Calculated properties

r²SCAN+rVV10 predicts that NaLiHgTe2 [C2/m] has a sodium electric field gradient (V_zz) of 0.36 ×10²¹ V/m², a sodium electric field gradient (EFG) asymmetry parameter of 0.01, a size of the Na NMR quadrupolar coupling C_Q of 0.900 MHz, a highest Na NQR frequency of 0.450 MHz, a lithium electric field gradient (V_zz) of 0.048 ×10²¹ V/m² and a lithium electric field gradient (EFG) asymmetry parameter of 0.99.
r²SCAN+SOC gives orthorhombic Rb2LiCrS4 [Fddd, No. 70] a total spin magnetisation (μ₀M_spin) of 0.06 T.
r²SCAN+SOC gives Bi4Se5S [C2/m] (remark: The undoped crystal's own electrons and holes change the coefficient by 10 μV/K or more up to 10²⁰ per cm³ at 300 K, up to 10²¹ at 600 K and up to 10²¹ at 900 K, and the second set's often at heavier doping and lower temperature too. Those values, of which some even have their sign reversed, hang on the overlap, and on giving electrons and holes the same relaxation time. r2SCAN can close a real gap. HSE06 gives these bands a gap of 0.07 eV) an undoped electrical conductivity over relaxation time along the best-conducting direction at 300 K of 7.6 ×10¹⁸ per Ω m s, an undoped electrical conductivity over relaxation time along the best-conducting direction at 600 K of 17 ×10¹⁸ per Ω m s, an undoped electrical conductivity over relaxation time along the best-conducting direction at 900 K of 27 ×10¹⁸ per Ω m s, an electrical conductivity divided by relaxation time (undoped, second-best conducting axis, 300 K) of 4.0 ×10¹⁸ per Ω m s, an electrical conductivity divided by relaxation time (undoped, second-best conducting axis, 600 K) of 11 ×10¹⁸ per Ω m s and an electrical conductivity divided by relaxation time (undoped, second-best conducting axis, 900 K) of 20 ×10¹⁸ per Ω m s.
MS-B86bl predicts that Ta3Ti3WIr5 [Cmm2] has a D(E) averaged from about 0.4 eV below to about 0.4 eV above E_F of 0.637 states/eV per atom.
r²SCAN+SOC predicts that tetragonal K3Cr(O2)4 [I-42m, No. 121] has a total spin magnetisation (μ₀M_spin) of 0.07 T.
rVV10 predicts that the neutral V_Se defect (site 2 of 3) in trigonal Ta2Mo2S5Se3 [P3m1, No. 156] (vs. pure elements, 48 atoms/cell) has a formation enthalpy of 2.88 eV.
HSE06 hybrid DFT gives Ba3Ac2UAs6 [C2/m] a calculated minimum direct energy gap of 1.16 eV, a calculated E_g (with SOC) of 0.95 eV and a calculated min. direct gap (incl. SOC) of 1.06 eV.
r2SCAN meta-GGA gives triclinic TmSc3O6 [P-1, No. 2] a volume of 12.4 Å³ per atom.
r2SCAN meta-GGA gives monoclinic ZnGa4Al5 [P2/m, No. 10] a volume of 16.2 Å³ per atom.
GGA-PBEsol gives trigonal MgBeZnSe3 [P3m1, No. 156] (+2.4% shear deformation between [1-100] and [0001]) (remark: without LO-TO splitting) a highest optical phonon frequency at Γ of 516 cm-1.
HSE06 hybrid DFT gives monoclinic Ga2Al6N6AsP [Cm, No. 8] (uniaxial strain ∥ [100]: +3%, transverse dimensions constant) a calculated lowest direct band-gap energy E_dir of 0.208 eV.
r²SCAN+rVV10 gives rhombohedral KPrS2 [R-3m, No. 166] an E(VB) − E(VB−1) of 0.00 eV.